First-principles data

## V3Cr2Ru [P4/mmm]
r2SCAN results
shear modulus: 95.7 GPa
Young's modulus: 242 GPa
Poisson ratio: 0.27
density: 7.71 g/cm³
hydrostatic bulk modulus: 172 GPa
universal anisotropy index: 0.55

## YbClF [P4/nmm, no. 129]
r2SCAN results
isochoric specific heat at 298 K: 0.305 J/(g K)

## In0.75Al1.25O3 [R-3c], random alloy
r2SCAN results
mixing energy: 99.9 meV/atom
interaction parameter: 1.066 eV per shared site
density: 5.55 g/cm³
volume above Vegard's law: 0.9 %

## Sr-Mg-Au-Zn compound Sr2Mg4Au3Zn [P-4m2, no. 115]
r2SCAN results
mean Bader basin volume (Sr): 21.1 Å³
mean Bader basin volume (Mg): 8.0 Å³
mean Bader basin volume (Au): 44.9 Å³
mean Bader basin volume (Zn): 30.6 Å³